Simulation summary

* SrPbZrNbO$_6$ (space group P2/m, monoclinic): GGA-PBEsol conventional cell volume (Z = 1) 133.7 Å³
* vanadium magnesium selenide (VMg$_3$Se$_4$) (space group P$\bar{4}$3m, cubic): vdW-DF-cx conventional cell volume (8 atoms) 222.2 Å³, volume per atom 27.78 Å³
* Zr$_4$FeIr$_3$ intermetallic (space group I4/mmm, tetragonal): HSE conventional cell volume (Z = 2) 280.0 Å³
* Mg$_2$Y$_3$Al intermetallic (space group P$\bar{3}$m1, trigonal): r²SCAN conventional cell volume (6 atoms) 155.7 Å³
* RuSi$_{15}$N$_{32}$ (space group R$\bar{3}$, rhombohedral): r²SCAN conventional cell volume (hexagonal axes) 1073 Å³, number of formula units Z 3, volume per atom 7.450 Å³
* YHBrI (space group P6$_3$mc, hexagonal): rVV10 conventional cell volume (8 atoms) 196.8 Å³
* InAsS4 (space group I-4): GGA-PBEsol conventional cell volume (Z = 2) 300.7 Å³, volume per atom 25.06 Å³
* Cd$_6$S$_5$Se (space group Cm, monoclinic): GGA-PBEsol conventional cell volume (24 atoms) 608.6 Å³
* Mg$_3$ZnSe$_2$Te$_2$ (space group Amm2, orthorhombic): HISS conventional cell volume 457.9 Å³, number of formula units Z 2, volume per atom 28.62 Å³
* vanadium aluminum nitride (VAlN$_2$) (space group P$\bar{4}$m2, tetragonal): MACE-MPA-0 (machine-learned potential) conventional cell volume 44.09 Å³, number of formula units Z 1
* potassium scandium chloride (K$_3$ScCl$_6$) (space group R$\bar{3}$, rhombohedral): r²SCAN conventional cell volume (hexagonal axes, Z = 3) 912.2 Å³
* TiGeAs (space group P4/nmm): r²SCAN conventional cell volume 99.48 Å³, number of formula units Z 2
* calcium silver bromide (CaAgBr$_4$) (space group I4/mcm, tetragonal): SevenNet-l3i5 (machine-learned potential) conventional cell volume (24 atoms) 720.2 Å³
* Zn(NH$_3$)$_2$Cl$_2$ (space group Ima2, orthorhombic): r2SCAN+rVV10 conventional cell volume 503.8 Å³, number of formula units Z 4
* vanadium gallium silicide (V$_2$Ga$_3$Si) (space group Fdd2, orthorhombic): GGA-PBEsol conventional cell volume (48 atoms) 758.1 Å³
* Mg2Zn4TeSSe4 (space group C2/m): HISS conventional cell volume 474.2 Å³, number of formula units Z 2
* germanium-IV: GGA-PBE conventional cell volume 352.2 Å³, number of atoms in the cell 16, volume per atom 22.01 Å³
* tantalum vanadium tungsten carbide (TaVW$_2$C$_3$) (space group R3m, rhombohedral): r²SCAN conventional cell volume (hexagonal axes, Z = 3) 235.1 Å³, volume per atom 11.19 Å³
* Cd$_3$Sn$_3$Bi$_2$AsSb$_3$ (space group Cm, monoclinic): GGA-PBEsol conventional cell volume 817.9 Å³, number of formula units Z 2, volume per atom 34.08 Å³
* BaPbHgO$_2$Cl$_2$ (space group Cm, monoclinic): r²SCAN conventional cell volume 330.6 Å³, number of formula units Z 2, volume per atom 23.61 Å³
* Pd$_3$Al intermetallic (space group Pm$\bar{3}$m, cubic): vdW-DF conventional cell volume 62.72 Å³, number of formula units Z 1, volume per atom 15.68 Å³
* rhodium palladium telluride (Rh$_8$Pd$_4$Te$_5$) (space group I4/m, tetragonal): r²SCAN conventional cell volume 573.6 Å³, number of atoms in the cell 34
* Hf3TiC4 (space group Cmmm): r2SCAN+rVV10 conventional cell volume 189.8 Å³, number of atoms in the cell 16
* ScGaF6 (space group R-3): LDA conventional cell volume (hexagonal axes) 291.9 Å³, number of formula units Z 3
* Zr$_4$Mn$_5$Ni$_3$ intermetallic (space group Amm2, orthorhombic): r²SCAN conventional cell volume (Z = 2) 370.6 Å³
* Ti$_4$C$_2$PSe (space group P$\bar{6}$m2, hexagonal): GGA-PBEsol conventional cell volume 101.0 Å³, number of atoms in the cell 8
* zinc titanium nitride (ZnTi$_5$N$_6$) (space group C2/m, monoclinic): GGA-PBEsol conventional cell volume 224.9 Å³, number of formula units Z 2
* Sr3(BO3)As (space group P63/mmc): r2SCAN+rVV10 conventional cell volume 310.1 Å³, number of formula units Z 2
* HgGa$_2$Se$_2$Te$_2$ (space group C2, monoclinic): r²SCAN conventional cell volume 412.8 Å³, number of atoms in the cell 14
* Y$_4$AsSb$_3$ (space group Cmmm, orthorhombic): PET-MAD-S 1.6 (machine-learned potential) conventional cell volume (16 atoms) 455.8 Å³
* Hf$_2$SnSe$_4$Te$_2$ (space group C2/m, monoclinic): r2SCAN+D3(BJ) conventional cell volume (Z = 2) 505.0 Å³
* titanium germanide (TiGe) (space group P6$_3$/mmc, hexagonal): GGA-PBEsol conventional cell volume (Z = 2) 83.74 Å³